Calculated properties

The 193Ir Mössbauer spectrum of Sc4IrZn3 (P4/mmm) was studied in r²SCAN, where its δ(Ir) relative to metallic Ir equals 1.81 mm/s. The 193Ir Mössbauer spectrum of HfRuIrIn (F4̄3m) was studied in r²SCAN, where its δ(Ir) relative to metallic Ir equals -0.31 mm/s and its Ir quadrupole splitting equals 0.00 mm/s. The 193Ir Mössbauer spectrum of PbMnIrO6 (P-31c) was studied in r²SCAN, where its δ(Ir) relative to metallic Ir equals 0.61 mm/s. The 193Ir Mössbauer spectrum of Cs₂IrO₂F₄ (C2/m) was studied in r²SCAN, where its δ(Ir) relative to metallic Ir equals -0.03 mm/s. Within r²SCAN, the 193Ir Mössbauer spectrum of BaNi₂Ir (R3̄m) is found to have a δ(Ir) relative to metallic Ir of 1.77 mm/s. Within r²SCAN, the 193Ir Mössbauer spectrum of Zr₂IrIn (P4/mmm) is found to have a δ(Ir) relative to metallic Ir of 1.26 mm/s. The 193Ir Mössbauer spectrum of La₂RhIrAs₂O₂ (P4̄m2) was studied in r²SCAN, where its δ(Ir) relative to metallic Ir equals -0.62 mm/s. The 193Ir Mössbauer spectrum of CaIrPdSi₂ (I4̄m2) was studied in r²SCAN, where its δ(Ir) relative to metallic Ir equals 0.00 mm/s. The 193Ir Mössbauer spectrum of CaTaIr2 (P4/mmm) was studied in r²SCAN, where its δ(Ir) relative to metallic Ir equals 1.08 mm/s. Within r²SCAN, the 193Ir Mössbauer spectrum of Ca₆Mg₂Ir (Fm3̄m) is found to have a δ(Ir) relative to metallic Ir of 3.55 mm/s and an Ir quadrupole splitting of 0.00 mm/s. Within r²SCAN, the 193Ir Mössbauer spectrum of BaInIrO₆ (P312) is found to have a δ(Ir) relative to metallic Ir of 1.60 mm/s.